CrNiSi (space group Pnma, No. 62) was studied in PBE, where its cell volume V equals 145.0 Å³, its number of atoms in the cell equals 12 and its volume per atom equals 12.08 Å³.